Calculated properties

crystal & symmetry & case & method & remark & total magnetic moment per atom [Bohr magnetons per atom] \\
\hline
V$_{3}$GeC & Cmcm & - & r²SCAN & - & 0.00 \\
LaMn3Cr4O12 & Im-3 & - & r²SCAN+U & - & 0.00 \\
Ta$_{4}$Co$_{5}$(1 0 0) & I4/mmm & 4.0 Å thick film & PBEsol & - & 0.70 \\
PaS3 & P21/m & - & r²SCAN+rVV10 & - & 0.00 \\
La3Si3Sb & Immm & - & r²SCAN & - & 0.00 \\
ScMg$_{2}$Co$_{9}$ & R$\bar{3}$m & - & r²SCAN & - & 1.18 \\
Sc$_{8}$SnSb$_{5}$ & I$\bar{4}$ & - & r²SCAN & - & 0.36 \\
Mn$_{3}$Al & Fm$\bar{3}$m & - & HSE06 & not the ground state; doubtful & 1.59 \\